Calculated properties

SrMg24Zn3Ni4O32 [I4/mmm], (103) surface | r2SCAN+U (remark: perhaps lowered by a distortion) | surface energy per unit area 1.36 J/m2